* Bi5Mn4Sr (space group No. 194): r²SCAN volume of the conventional unit cell (20 atoms) 537.6 Å³, volume per atom 26.88 Å³
* Ta3Mo2WB6 (space group C2): MS0 volume of the conventional unit cell 255.6 Å³, number of atoms in the cell 24, volume per atom 10.65 Å³
* magnesium orthostannate (Mg2SnO4) (space group No. 36): GGA-PBEsol volume of the conventional unit cell (28 atoms) 299.1 Å³, volume per atom 10.68 Å³
* C15 NbCr2 (space group Fd-3m): SevenNet-l3i5 (machine-learned potential) volume of the conventional unit cell 336.9 Å³, number of atoms in the cell 24